We ran r2SCAN+rVV10 on C₁₂H₁₀AgN₅O₃ (P1̄) and found that its computed band gap is 2.7 eV.
We ran DFT-HSE06 on Zr₂N₂O (I4/mmm) (+0.8% biaxial strain parallel to (001)) and found that its computed smallest direct gap is 2.947 eV.
We ran DFT-PBEsol on ZrIrCu (Cmcm) and found that its lowest optical phonon at the zone centre (negative if imaginary) is 93.37 cm⁻¹.
When cubic cadmium(II) selenide (F4̄3m) (temperature: 300 K) is calculated with r2SCAN+rVV10, the median free path (heat carriers) is 150 nm, the median speed (heat carriers) is 1.8 km/s and the median lifetime (heat carriers) is 78 ps.
We ran HSE06 with spin-orbit coupling where it matters, at 300 K on Ga₄SnSb₂Se (I4̄2m) and found that its density-of-states mass of the electrons in HSE06 is 0.06 mₑ.
When Mn₃MoSe₆ (R3̄) is calculated with DFT-r2SCAN, the largest atomic moment is 3.97 μB, the magnetisation is 0.52 T and the size of the spin polarisation at Fermi level is 49 %.
When K₂Cu₃MgF₁₂ (R3̄m) is calculated with DFT-r2SCAN, the volume is 14 Å³/atom.
When CsMnP₄O₁₂ (P2₁) is calculated with r2SCAN+U and HSE06, the largest clamped film e31f is 0.22 C/m² and the largest harvesting figure is 0.87 GPa.